Simulation summary

Mg5PaN5 (space group #12) by r²SCAN -> DOS(E_F) (with SOC) 0.02 per eV per atom
LaNiSn3 (space group #31) by r²SCAN -> DOS(E_F) (with SOC) 0.30 per eV per atom
Sc6TeSe5 (space group #12) by r²SCAN -> DOS(E_F) (with SOC) 0.57 per eV per atom
CaLaBi (space group #139) by r2SCAN+rVV10 -> DOS(E_F) (with SOC) 0.65 per eV per atom
Pd8In2Sn (space group Immm) by r²SCAN -> DOS(E_F) (with SOC) 0.32 per eV per atom
HfCr5P3 (space group #11) by r²SCAN -> DOS(E_F) (with SOC) 0.60 per eV per atom, cohesive energy with SOC 4.30 eV per atom
Hf3Pd2Zn7 (space group R-3m) by r²SCAN -> DOS(E_F) (with SOC) 0.54 per eV per atom
La4SiTe3 (space group #139) by r2SCAN+rVV10 -> DOS(E_F) (with SOC) 0.44 per eV per atom
Rb3Pu3SnSe8 (space group #166) by r2SCAN+rVV10 -> DOS(E_F) (with SOC) 0.66 per eV per atom
CrRhPt14 (space group #123) by r²SCAN -> DOS(E_F) (with SOC) 1.41 per eV per atom, cohesive energy with SOC 5.14 eV per atom
TaMnP (space group #189) by r²SCAN -> DOS(E_F) (with SOC) 0.42 per eV per atom, cohesive energy with SOC 5.45 eV per atom
RhPtBi2 (space group #6) by r²SCAN -> DOS(E_F) (with SOC) 0.47 per eV per atom
Ta2NiTeSe4 (space group #63) by r2SCAN+rVV10 -> DOS(E_F) (with SOC) 0.22 per eV per atom
RhPtB (space group Fdd2) by r²SCAN -> DOS(E_F) (with SOC) 0.48 per eV per atom, cohesive energy with SOC 5.86 eV per atom
La5Pb3 (space group #193) by r²SCAN -> DOS(E_F) (with SOC) 0.53 per eV per atom
NbMnNiPt (space group Pmmm) by r²SCAN -> DOS(E_F) (with SOC) 0.31 per eV per atom, cohesive energy with SOC 5.23 eV per atom
Ag3AuI8 (space group #12) by r2SCAN+rVV10 -> DOS(E_F) (with SOC) 0.60 per eV per atom
Sr2PtInO6 (space group Fm-3m) by r²SCAN -> DOS(E_F) (with SOC) 0.39 per eV per atom
ScHfIr4Si2 (space group #38) by r²SCAN -> DOS(E_F) (with SOC) 0.55 per eV per atom, cohesive energy with SOC 6.57 eV per atom
LaMg8Sb6 (space group #148) by r2SCAN+rVV10 -> DOS(E_F) (with SOC) 0.19 per eV per atom
PdCu2Au3In3 (space group #189) by r²SCAN -> DOS(E_F) (with SOC) 0.36 per eV per atom
Li2RaZn2Ge2 (space group R-3m) by r²SCAN -> DOS(E_F) (with SOC) 0.24 per eV per atom
La2CuAu4Ga3 (space group #115) by r²SCAN -> DOS(E_F) (with SOC) 0.43 per eV per atom
TiMnPt2Ga2 (space group #164) by r²SCAN -> DOS(E_F) (with SOC) 0.40 per eV per atom
PbAl3(BO3)4 (space group #155) by r²SCAN -> DOS(E_F) (with SOC) 0.11 per eV per atom
Mg5GaSn6 (space group #65) by r²SCAN -> DOS(E_F) (with SOC) 0.38 per eV per atom
Ti4W2C3P3 (space group C2/c) by r²SCAN -> DOS(E_F) (with SOC) 0.32 per eV per atom, cohesive energy with SOC 6.45 eV per atom
Sc2InTe4 (space group #63) by r2SCAN+rVV10 -> DOS(E_F) (with SOC) 0.20 per eV per atom
Ta2TeSe8 (space group #97) by r2SCAN+rVV10 -> DOS(E_F) (with SOC) 0.09 per eV per atom
LaAuAl5 (space group #123) by r²SCAN -> DOS(E_F) (with SOC) 0.28 per eV per atom
BaCuSn2S4 (space group #63) by r²SCAN -> DOS(E_F) (with SOC) 0.28 per eV per atom
Pt12Ga3Ge (space group #123) by r²SCAN -> DOS(E_F) (with SOC) 0.46 per eV per atom